Simulation summary

Task: estimate the DFT (r2SCAN) result for Cs₂CaCl₂I₂ [I4/mmm, No. 139].
Answer: unit cell volume 576.4 Å³ and number of atoms in the cell 14

Task: estimate the AM05 result for LiZnAsO₄ [I-4, No. 82].
Answer: unit cell volume 184.6 Å³ and number of formula units Z 2

Task: estimate the hybrid DFT (HSE06) result for Na₃SeF [Pm-3m, No. 221].
Answer: unit cell volume 91.31 Å³, number of atoms in the cell 5 and volume per atom 18.26 Å³

Task: estimate the CAM-B3LYP result for MgO₂ [Pnnm, No. 58].
Answer: unit cell volume 56.90 Å³ and number of atoms in the cell 6

Q: What does PET-OMAD-S (machine-learned potential) give for BSb [P4₂/mnm, No. 136]?
A: The unit cell volume is 150.3 Å³ and the number of atoms in the cell is 8.

Task: estimate the r2SCAN+U result for VOF [P2₁/c, No. 14].
Answer: unit cell volume (Z = 4) 132.4 Å³

Q: What does optPBE-vdW give for CaNiCu₄ [P-6m2, No. 187]?
A: The unit cell volume is 90.43 Å³ and the number of atoms in the cell is 6.

Q: What does rev-vdW-DF2 give for PbGe [P6₃mc, No. 186]?
A: The unit cell volume (4 atoms) is 133.5 Å³.

Task: estimate the DFT (r2SCAN) result for MnAu₂Sn₃ [P3m1, No. 156].
Answer: unit cell volume 149.2 Å³ and number of atoms in the cell 6

Task: estimate the PET-MAD-S 1.6 (machine-learned potential) result for Au₂BiSn [P-6m2, No. 187].
Answer: unit cell volume 97.00 Å³, number of formula units Z 1 and volume per atom 24.25 Å³

Q: What does revTPSS give for MgHf₂Pt₂ [Immm, No. 71]?
A: The unit cell volume (Z = 2) is 183.4 Å³.

Task: estimate the MACE-MPA-0 (machine-learned potential) result for stannite Cu₂ZnSnSe₄.
Answer: unit cell volume 382.8 Å³ and number of formula units Z 2

Q: What does DFT-PBEsol give for Fe₄Sb₃AsS₄ [P1, No. 1]?
A: The unit cell volume (12 atoms) is 185.9 Å³.

Q: What does MS1 give for MoNi [Pmma, No. 51]?
A: The unit cell volume (4 atoms) is 51.13 Å³ and the volume per atom is 12.78 Å³.

Task: estimate the DFT (r2SCAN) result for Ba2Sc8Mg6Zr8PdC11 [R-3m].
Answer: unit cell volume (hexagonal axes, 108 atoms) 2034 Å³

Task: estimate the DFT (r2SCAN) result for MgAl2SiN4 [Pmn21].
Answer: unit cell volume (16 atoms) 167.7 Å³

Task: estimate the r2SCAN+U+rVV10 result for AlWO₄ [C2/m, No. 12].
Answer: unit cell volume 236.6 Å³, number of formula units Z 4 and volume per atom 9.860 Å³

Task: estimate the TM result for HfSnO₄ [P2₁/c, No. 14].
Answer: unit cell volume 149.0 Å³ and number of atoms in the cell 12

Task: estimate the PET-OMat-S (machine-learned potential) result for MnPd2Al [I4/mmm] (remark: not the ground state).
Answer: unit cell volume 117.8 Å³ and number of atoms in the cell 8

Task: estimate the DFT (r2SCAN) result for Rh5Ni [Cmmm].
Answer: unit cell volume (Z = 2) 159.1 Å³ and volume per atom 13.26 Å³

Task: estimate the r2SCANh result for HgZn₇Ti₈N₁₆ [P1, No. 1].
Answer: unit cell volume 389.8 Å³, number of formula units Z 1 and volume per atom 12.18 Å³

Q: What does PET-OMat-S (machine-learned potential) give for Pd2Te2SeS [Pm]?
A: The unit cell volume (6 atoms) is 131.9 Å³.

Task: estimate the DFT (r2SCAN) result for YNiO₃ [R-3c, No. 167].
Answer: unit cell volume (hexagonal axes) 309.1 Å³ and number of formula units Z 6

Q: What does MACE-MPA-0 (machine-learned potential) give for HfRh₂Cu [P4/mmm, No. 123]?
A: The unit cell volume (4 atoms) is 59.53 Å³ and the volume per atom is 14.88 Å³.

Q: What does DFT (r2SCAN) give for Mg4ScPS4 [Pm]?
A: The unit cell volume is 720.8 Å³ and the number of formula units Z is 4.

Task: estimate the r2SCAN+rVV10 result for Mg(BF₄)F [C2/c, No. 15].
Answer: unit cell volume 314.7 Å³ and number of formula units Z 4

Task: estimate the DFT-PBEsol result for Ba4PtAu [C2/m].
Answer: unit cell volume (12 atoms) 538.7 Å³

Q: What does r2SCAN+D3(BJ) give for TaPtS₃Se [Pm, No. 6]?
A: The unit cell volume (Z = 1) is 117.8 Å³.

Q: What does DFT (r2SCAN) give for NbRu2Al [Fm-3m]?
A: The unit cell volume (16 atoms) is 233.2 Å³.

Task: estimate the DFT (r2SCAN) result for ThCo₂As₂ [I4/mmm, No. 139].
Answer: unit cell volume (Z = 2) 166.5 Å³ and volume per atom 16.65 Å³

Task: estimate the HSE06+D3 result for Ge₄Se₉ [Pca2₁, No. 29].
Answer: unit cell volume 1425 Å³ and number of formula units Z 4

Q: What does DFT-PBEsol give for BaInAs [I4₁md, No. 109]?
A: The unit cell volume (12 atoms) is 374.3 Å³.